AlZn3Ba2 in Cm by r2SCAN → volume-normalized absorption cross section of a small nanosphere in water (400–700 nm) 21 μm²/μm³, volume-normalized absorption cross section of a small nanosphere in water (700–1350 nm) 6.5 μm²/μm³
CuAu3 (111) (Pm-3m)/Th3N4 (0001) (R-3m) by r2SCAN+rVV10 → minimum interfacial distance 1.94 angstrom, interfacial dipole shift 1.15 eV
NpSr2KBr8 in P2/m by r2SCAN+U → E above hull 51 meV atom⁻¹, mass per unit volume 3.91 g/cm^3
AlNb2WC2 in P3m1 by r2SCAN → mass per unit volume 8.901 g/cm^3, average nearest-neighbor distance 2.281 angstrom, a-axis lattice constant 3.083 angstrom, c 19.07 angstrom, mean distance between the W site and its first-shell neighbors 2.161 angstrom
Ga2TeSeS in Cc by r2SCAN+rVV10 → atomic volume 26.5 A^3/atom
PbS in P6_3/mmc by r2SCAN+rVV10 → elastic modulus c11 78.8 GPa, elastic modulus c12 41.3 GPa, elastic modulus c13 45.9 GPa, elastic modulus c33 118 GPa, elastic modulus c44 40.3 GPa
BiRbPo2 in R-3m by r2SCAN+rVV10 shifted to the HSE06 gap → calculated E_onset − Eg 0.16 eV, direct absorption edge (α = 10 μm⁻¹) 1.51 eV, absorption coefficient at 589 nm from direct transitions 32 per μm, photovoltaic efficiency limit of a 0.5 μm film from direct optical transitions 25.0 %
4H-SiC in P63mc, interstitial P by HSE06 (remark: further charges may be stable) → charge-state transition level (3+/+) referenced to the VBM 1.03 eV, charge-state transition level (3+/+) under the CBM 2.11 eV, charge-state transition level (+/−) referenced to the VBM 2.21 eV, charge-state transition level (+/−) under the CBM 0.93 eV
LaBa4O5 in I4 by r2SCAN → G 39 GPa, elastic modulus (E) 99 GPa
InGeS3 in C2/m, evaluated at temperature T = 300 K by r2SCAN+rVV10 → frequency at 50% cumulative lattice thermal conductivity 52 1/cm, frequency at 90% cumulative lattice thermal conductivity 159 1/cm
a-Ge0.27As0.19Se0.54 by r2SCAN with HSE06's shift (remark: a learned potential made the glass) → refractive index n at λ = 1550 nm 2.819
W2TiB2 in P4/mbm by r2SCAN → optical reflectivity R at 450 nm 52 %, optical reflectivity R at 550 nm 57 %, optical reflectivity R at 633 nm 56 %, optical reflectivity R at 650 nm 56 %